Simulation summary

Crystal; Symmetry; Method; Remark; Unit cell volume [Å³]; Number of formula units Z
HgF2 (mercuric fluoride); P4_2/mnm, #136; PBEsol+D3; doubtful: it relaxed to a cell whose proportions differ from the given one's by over 8%; 96.85; 2